DFT results

| Formula | Symmetry | Functional | g(E$_{F}$) [per eV per atom] |
|---|---|---|---|
| In9 La2 Y1 | #123 | r2SCAN meta-GGA | 0.48 |
| Ca1 S2 Y1 | #194 | r2SCAN meta-GGA | 0.34 |
| Ga1 N2 Sn1 Ti4 | #187 | r2SCAN meta-GGA | 0.49 |
| Co1 Pd6 V2 | #69 | r2SCAN meta-GGA | 0.67 |
| Nb5 S8 | #12 | r²SCAN+rVV10 | 0.26 |
| Pd6 Pt1 Zn5 | #71 | r2SCAN meta-GGA | 0.28 |
| Nb2 Pt1 S2 Se4 | #12 | r²SCAN+rVV10 | 0.14 |
| Ca2 Ge2 Rh1 | #127 | r2SCAN meta-GGA | 0.35 |
| Co2 Ni1 Sc3 | #123 | r2SCAN meta-GGA | 0.36 |
| LaPu2I6 | C2/m | r²SCAN+rVV10 | 0.64 |
| La6Ni3Sn14 | Pmm2 | r2SCAN meta-GGA | 0.38 |
| Mo1 Ni2 Rh1 | #59 | r2SCAN meta-GGA | 0.91 |
| Ba16Rh3Au5 | Cm | r2SCAN meta-GGA | 0.63 |
| ordered Hf$_{0.5}$Zr$_{0.5}$P | #186 | r2SCAN meta-GGA | 0.29 |
| Ga3 Li1 Ru2 | #65 | r2SCAN meta-GGA | 0.32 |
| Nb2 Si2 V1 | #127 | r2SCAN meta-GGA | 0.40 |
| CuAu6In3 | R-3 | r2SCAN meta-GGA | 0.31 |
| Hf3 Ir2 Si3 | #63 | r2SCAN meta-GGA | 0.51 |
| Ag3 Ca2 Ge2 | #12 | r2SCAN meta-GGA | 0.27 |
| Ca1 Ga1 Ir1 La1 | #38 | r2SCAN meta-GGA | 0.62 |
| Al4 Ba2 Pd1 Pt3 | #115 | r2SCAN meta-GGA | 0.53 |